cubic ordered Mg₀.₇₅Hg₀.₂₅S (P4̄3m)
functional: DFT-r2SCAN
electron Fröhlich coupling constant: 1.00
e⁻ polaron binding energy: 35 meV
effective mass of the electron polaron: 0.28 m_e
Fröhlich α (holes): 2.61
E_bind of the hole polaron: 94 meV
h⁺ polaron eff. mass: 2.8 m_e

tetragonal AgCu₂PSe₄ (I4̄2m)
functional: DFT-r2SCAN
electron Fröhlich coupling constant: 0.095
e⁻ polaron binding energy: 2.1 meV
effective mass of the electron polaron: 0.096 m_e
Fröhlich α (holes): 0.184
E_bind of the hole polaron: 4.1 meV
effective LO phonon energy ħω_LO: 23 meV

Na2Te2O5 (C2/c)
functional: DFT-r2SCAN
electron Fröhlich coupling constant: 4.77
e⁻ polaron binding energy: 230 meV
Fröhlich α (holes): 4.93
E_bind of the hole polaron: 250 meV
effective LO phonon energy ħω_LO: 45 meV

CsNaS (P4/nmm)
functional: r2SCAN+rVV10 and r2SCAN
electron Fröhlich coupling constant: 3.09
e⁻ polaron binding energy: 84 meV
effective mass of the electron polaron: 1.4 m_e
Fröhlich α (holes): 4.69
E_bind of the hole polaron: 131 meV
h⁺ polaron eff. mass: 6.9 m_e

rhombohedral silver(I) orthoborate (Ag₃BO₃) (R3̄c)
functional: DFT-r2SCAN
electron Fröhlich coupling constant: 1.96
e⁻ polaron binding energy: 56 meV
effective mass of the electron polaron: 0.84 m_e
effective LO phonon energy ħω_LO: 28 meV

claudetite (arsenious oxide)
functional: r2SCAN+rVV10 and r2SCAN
electron Fröhlich coupling constant: 1.79
e⁻ polaron binding energy: 123 meV
effective mass of the electron polaron: 1.2 m_e
Fröhlich α (holes): 3.35
E_bind of the hole polaron: 227 meV
effective LO phonon energy ħω_LO: 66 meV

Rb4CdBr6 (R-3c)
functional: r2SCAN+rVV10 and r2SCAN
electron Fröhlich coupling constant: 3.39
e⁻ polaron binding energy: 60 meV
effective mass of the electron polaron: 0.91 m_e
effective LO phonon energy ħω_LO: 17 meV

orthorhombic germanium(IV) selenide (GeSe₂) (Fdd2)
functional: r2SCAN+rVV10 and r2SCAN
electron Fröhlich coupling constant: 1.33
e⁻ polaron binding energy: 31 meV
effective mass of the electron polaron: 1.9 m_e
Fröhlich α (holes): 1.89
E_bind of the hole polaron: 44 meV
h⁺ polaron eff. mass: 4.3 m_e

monoclinic calcium amidoborane (CaB₂N₂H₁₀) (C2)
functional: r2SCAN+rVV10 and r2SCAN
electron Fröhlich coupling constant: 2.50
e⁻ polaron binding energy: 130 meV
effective mass of the electron polaron: 1.2 m_e
Fröhlich α (holes): 4.48
E_bind of the hole polaron: 242 meV
effective LO phonon energy ħω_LO: 50 meV

rhombohedral ordered Mg₀.₅Zn₀.₅O (R3̄m)
functional: DFT-r2SCAN
electron Fröhlich coupling constant: 1.55
e⁻ polaron binding energy: 117 meV
effective mass of the electron polaron: 0.40 m_e
Fröhlich α (holes): 3.87
E_bind of the hole polaron: 302 meV
h⁺ polaron eff. mass: 6.0 m_e